Simulation summary

hexagonal Sr3PdSn3Bi2 in P-62m, No. 189 by r2SCAN+rVV10 -> unit-cell volume 267.4 Å³, number of atoms in the cell 9, volume per atom 29.71 Å³
HfTaCN in P4/mmm by r2SCAN -> unit-cell volume (4 atoms) 45.46 Å³, volume per atom 11.36 Å³
BaTl2MoWO8 in R3m by HSE06 -> unit-cell volume (hexagonal axes) 731.1 Å³, number of formula units Z 3
cubic MnPdNi4 in F-43m, No. 216 by mBEEF (remark: doubtful) -> unit-cell volume (24 atoms) 288.4 Å³
tetragonal Sr4CaO5 in I4/m, No. 87 by MACE-MPA-0+D3(BJ) (machine-learned potential) -> unit-cell volume 328.7 Å³, number of formula units Z 2
monoclinic ZrSiSe4 in P21/c, No. 14 by r2SCAN+rVV10 -> unit-cell volume (24 atoms) 626.4 Å³
trigonal In2BAs3 in P3m1, No. 156 by PBEsol -> unit-cell volume 138.7 Å³, number of formula units Z 1
monoclinic Ag4Si2Te5Se in Cm, No. 8 by r2SCAN -> unit-cell volume 706.7 Å³, number of formula units Z 2
In3GaTe4 in I422 by MACE-MPA-0 (machine-learned potential) -> unit-cell volume 520.5 Å³, number of formula units Z 2, volume per atom 32.53 Å³
ThCr2Si2-type LaCo2Si2 by PET-OMAD-S (machine-learned potential) -> unit-cell volume (Z = 2) 155.3 Å³, volume per atom 15.53 Å³
Pt2AuCu2 in C2/m by r2SCAN -> unit-cell volume 143.6 Å³, number of atoms in the cell 10
Ta6Cr7 in R-3m by MACE-MPA-0 (machine-learned potential) -> unit-cell volume (hexagonal axes, 39 atoms) 577.5 Å³, volume per atom 14.81 Å³
monoclinic BaAg2NiF6 in P21/c, No. 14 by r2SCAN+U -> unit-cell volume 305.2 Å³, number of atoms in the cell 20
wurtzite LiF in P63mc by r2SCAN+D3(BJ) -> unit-cell volume 39.25 Å³, number of formula units Z 2
ZrMn4Ga2Sn in I4/mmm by r2SCAN+rVV10 -> unit-cell volume 257.4 Å³, number of formula units Z 2
Bi2Se3 in P-421c by r2SCAN -> unit-cell volume (Z = 4) 674.6 Å³
Lu2Co3Ir in P63/mmc by r2SCAN -> unit-cell volume 184.4 Å³, number of atoms in the cell 12
orthorhombic WCoCu in Imm2, No. 44 by r2SCAN -> unit-cell volume (Z = 2) 74.15 Å³
AgAlTe2 in I-42d by revPBE -> unit-cell volume (16 atoms) 517.3 Å³
monoclinic Zr2OSe3 in C2/m, No. 12 by r2SCAN+rVV10 -> unit-cell volume (Z = 4) 515.8 Å³
orthorhombic CdSiPBi in I212121, No. 24 by AM05 -> unit-cell volume (16 atoms) 422.0 Å³
orthorhombic La3OsO7 in Cmcm, No. 63 by r2SCAN -> unit-cell volume (44 atoms) 642.8 Å³
Pt4Au3Sn in I4/mmm by MACE-MPA-0 (machine-learned potential) -> unit-cell volume (Z = 2) 272.8 Å³
orthorhombic Y2RuSi in Amm2, No. 38 by HISS -> unit-cell volume (Z = 2) 173.5 Å³, volume per atom 21.69 Å³